Simulation summary

At the r2SCAN+rVV10 level, MgBeF₄ (P3₁21, #152) shows a unit cell volume (Z = 3) of 221.0 Å³ and a volume per atom of 12.28 Å³.
At the DFT-r2SCAN level, Li₂PrNdTe₄ (P2/m, #10) shows a conventional cell volume of 501.4 Å³ and a number of atoms in the cell of 16.